DFT results

According to HSE06, Zn2W2Nb3Ta [I4mm, No. 107] has a unit cell volume (16 atoms) of 263.4 Å³ and a volume per atom of 16.46 Å³.

At the r2SCAN level, Mg2Ir5B2As [P4/mbm] shows a unit cell volume (Z = 2) of 261.4 Å³.

According to MACE-MPA-0 (machine-learned potential), TlNa2PS4 [I-42m, No. 121] has a volume of the unit cell of 413.1 Å³, a number of atoms in the cell of 16 and a volume per atom of 25.82 Å³.

According to r2SCAN, Nb2P [Pnma] has a unit cell volume of 189.8 Å³ and a number of atoms in the cell of 12.

At the PBE+D3(BJ) level, ordered In0.5Ga0.5Se [P3m1, No. 156] shows a unit-cell volume (8 atoms) of 213.3 Å³.

According to r2SCAN+D3(BJ), CaTiF6 (calcium hexafluorotitanate) [Fm-3m, No. 225] has a volume of the conventional unit cell of 555.9 Å³, a number of atoms in the cell of 32 and a volume per atom of 17.37 Å³.

At the r2SCAN level, Ir5Fe [Cmmm, No. 65] shows a unit cell volume (Z = 2) of 167.0 Å³.

According to r2SCAN, TaPaTl2O8 [Cmmm, No. 65] has a conventional cell volume of 338.6 Å³ and a number of formula units Z of 2.